First-principles data

compound  space group  method  result
AlBiO$_{4}$  Cmmm  r²SCAN  unit-cell volume 133.9 Å³; number of formula units Z 2
La2Ge2Se  R-3m  r²SCAN  unit-cell volume (hexagonal axes) 391.2 Å³; number of atoms in the cell 15; volume per atom 26.08 Å³
MgAs4O8  P-1  r²SCAN+D3(BJ)-ATM  unit-cell volume 179.8 Å³; number of atoms in the cell 13; volume per atom 13.83 Å³
RuIr2NbO8  Imm2  SevenNet-l3i5 (machine-learned potential)  unit-cell volume 270.3 Å³; number of formula units Z 2
Al$_{3}$BSb$_{2}$As$_{2}$  Pmm2  MACE-MPA-0 (machine-learned potential)  unit-cell volume (Z = 1) 189.4 Å³; volume per atom 23.68 Å³
Rb$_{2}$CaH$_{2}$Cl$_{2}$  P4/mmm  r²SCAN+rVV10  unit-cell volume 198.9 Å³; number of atoms in the cell 7
Cd$_{3}$PbSe$_{4}$  Pm$\bar{3}$m  MS1  unit-cell volume (Z = 1) 197.4 Å³; volume per atom 24.67 Å³
NaNi$_{3}$CoO$_{5}$  P2/m  r²SCAN  unit-cell volume (Z = 2) 184.0 Å³; volume per atom 9.200 Å³